First-principles data

r2SCAN predicts that the O 1s core level of Y2Ru2O7 [Fd-3m] (reference: IrO2, in space group 136) has an initial-state component of the XPS chemical shift of -1.31 eV.